According to r2SCAN+rVV10, EuSHBr [P63mc, no. 186] has a monolayer total magnetic moment of 7 μB per formula unit, an out-of-plane distance between a layer's outermost nuclei of 4.32 Å, a relaxation strain of the exfoliated layer of -2.0 %, a repeat distance per layer in the bulk of 5.71 Å and a shortest interlayer contact of 3.05 Å.